Computed values

Br2ITi (space group Cmcm), bands: r2scan
functional: r2SCAN meta-GGA
frontier d-electron bandwidth W: 1.08 eV
maximum hopping amplitude t_max of the frontier d bands: 0.161 eV
energy spread of the frontier d-orbital levels: 0.12 eV

VF2 (space group I41/amd), bands: r2scan
functional: r2SCAN meta-GGA
frontier d-electron bandwidth W: 1.50 eV
maximum hopping amplitude t_max of the frontier d bands: 0.219 eV
energy spread of the frontier d-orbital levels: 0.08 eV

MoPoCl2 (space group C2/m), bands: r2scan
functional: r2SCAN meta-GGA
frontier d-electron bandwidth W: 1.37 eV
maximum hopping amplitude t_max of the frontier d bands: 0.196 eV
dimensionality of the strong-hopping network: 3
energy spread of the frontier d-orbital levels: 0.18 eV